First-principles data

AM05 predicts that Cr5Ti3 (space group Im-3m) (remark: another spin order may be lower) has a magnetic moment per formula unit of 2.19 μB.
r2SCAN+rVV10 gives As2Ni2Zn (space group R3m) a magnetic moment per formula unit of 0.00 μB.
DFT (r2SCAN) gives Cu3FeNi3 (space group I4mm) (remark: another spin order may be lower) a magnetic moment per formula unit of 4.16 μB.
optB88-vdW predicts that FeC2N2S2 (space group P-1) has a magnetic moment per formula unit of 0.00 μB.
DFT (PBEsol) gives As5KTi4 (space group P-6m2) a magnetic moment per formula unit of 0.00 μB.
PBE+U gives O16Sr4V6W (space group I-43m) (remark: another spin order may be lower) a magnetic moment per formula unit of 11.99 μB.
hybrid DFT (HSE06) predicts that MnPtSe4 (space group C2/m) (remark: other calculations of this phase find no net moment) has a magnetic moment per formula unit of 3.03 μB.
r2SCAN+U predicts that LiCrVO4 (space group Imma) (remark: the magnetic order is undecided) has a magnetic moment per formula unit of 0.00 μB.
DFT (PBE) predicts that InIrLiTa (space group F-43m) has a magnetic moment per formula unit of 0.00 μB.
r2SCAN+rVV10 gives FeMgNiSe4Sn (space group Pmma) a magnetic moment per formula unit of 0.00 μB.
hybrid DFT (HSE06) gives zinc orthosilicate-III a magnetic moment per formula unit of 0.00 μB.
HISS predicts that PuF3 (space group P63/mmc) has a magnetic moment per formula unit of 5.0 μB.
r2SCAN+U gives Cu2NiO2 (space group C2/c) a magnetic moment per formula unit of 0.00 μB.
DFT (r2SCAN) predicts that strontium boride (space group Pm-3m) has a magnetic moment per formula unit of 0.00 μB.
r2SCAN+U predicts that strontium manganese diphosphate (space group P2_1/c) has a magnetic moment per formula unit of 0.00 μB.
DFT (r2SCAN) predicts that FeINaO6 (space group P312) (remark: the magnetic order is undecided) has a magnetic moment per formula unit of 2.00 μB.